Simulation summary

## HfMgN2 [I4_1/amd]
r2SCAN results
√⟨u²⟩ per Cartesian component for Mg at 0 K: 0.050 angstrom
√⟨u²⟩ per Cartesian component for Hf at 0 K: 0.027 angstrom
√⟨u²⟩ per Cartesian component for N at 0 K: 0.051 angstrom

## MgNdSi2 [I4_1/amd]
r2SCAN results
√⟨u²⟩ per Cartesian component for Nd at 0 K: 0.035 angstrom
√⟨u²⟩ per Cartesian component for Mg at 0 K: 0.059 angstrom
√⟨u²⟩ per Cartesian component for Si at 0 K: 0.051 angstrom

## CuH6O6Sr2 [P2_1/c]
r2SCAN results
√⟨u²⟩ per Cartesian component for Sr at 0 K: 0.042 angstrom
√⟨u²⟩ per Cartesian component for Cu at 0 K: 0.043 angstrom
√⟨u²⟩ per Cartesian component for O at 0 K: 0.066 angstrom
√⟨u²⟩ per Cartesian component for H at 0 K: 0.132 angstrom

## Sm3(BO3)S3 [P-1]
r2SCAN results
√⟨u²⟩ per Cartesian component for Sm at 0 K: 0.033 angstrom
√⟨u²⟩ per Cartesian component for B at 0 K: 0.053 angstrom
√⟨u²⟩ per Cartesian component for O at 0 K: 0.058 angstrom
√⟨u²⟩ per Cartesian component for S at 0 K: 0.050 angstrom

## SSe3Zn4 [P-43m]
r2SCAN results
√⟨u²⟩ per Cartesian component for Zn at 0 K: 0.048 angstrom
√⟨u²⟩ per Cartesian component for Se at 0 K: 0.041 angstrom
√⟨u²⟩ per Cartesian component for S at 0 K: 0.050 angstrom

## Ba4BiOSb [I4mm]
r2SCAN+rVV10 results
√⟨u²⟩ per Cartesian component for Ba at 0 K: 0.043 angstrom
√⟨u²⟩ per Cartesian component for Bi at 0 K: 0.038 angstrom
√⟨u²⟩ per Cartesian component for Sb at 0 K: 0.042 angstrom
√⟨u²⟩ per Cartesian component for O at 0 K: 0.068 angstrom

## B6Ta5 [Cmmm]
r2SCAN results
√⟨u²⟩ per Cartesian component for Ta at 0 K: 0.024 angstrom
√⟨u²⟩ per Cartesian component for B at 0 K: 0.053 angstrom

## Cs2Au2TiTe4 [C222]
r2SCAN+rVV10 results
√⟨u²⟩ per Cartesian component for Cs at 0 K: 0.050 angstrom
√⟨u²⟩ per Cartesian component for Au at 0 K: 0.044 angstrom
√⟨u²⟩ per Cartesian component for Ti at 0 K: 0.045 angstrom
√⟨u²⟩ per Cartesian component for Te at 0 K: 0.042 angstrom

## GaO7SbY2 [Imma]
r2SCAN results
√⟨u²⟩ per Cartesian component for Y at 0 K: 0.038 angstrom
√⟨u²⟩ per Cartesian component for Ga at 0 K: 0.035 angstrom
√⟨u²⟩ per Cartesian component for Sb at 0 K: 0.027 angstrom
√⟨u²⟩ per Cartesian component for O at 0 K: 0.053 angstrom

## Ca8N4Pt [F-43m]
r2SCAN results
√⟨u²⟩ per Cartesian component for Ca at 0 K: 0.052 angstrom
√⟨u²⟩ per Cartesian component for Pt at 0 K: 0.045 angstrom
√⟨u²⟩ per Cartesian component for N at 0 K: 0.064 angstrom

## LaRhIrO6 [P-31c]
r2SCAN results
√⟨u²⟩ per Cartesian component for La at 0 K: 0.036 angstrom
√⟨u²⟩ per Cartesian component for Rh at 0 K: 0.032 angstrom
√⟨u²⟩ per Cartesian component for Ir at 0 K: 0.028 angstrom
√⟨u²⟩ per Cartesian component for O at 0 K: 0.057 angstrom

## MgIr3Si7 [R-3c]
r2SCAN results
√⟨u²⟩ per Cartesian component for Mg at 0 K: 0.068 angstrom
√⟨u²⟩ per Cartesian component for Ir at 0 K: 0.026 angstrom
√⟨u²⟩ per Cartesian component for Si at 0 K: 0.047 angstrom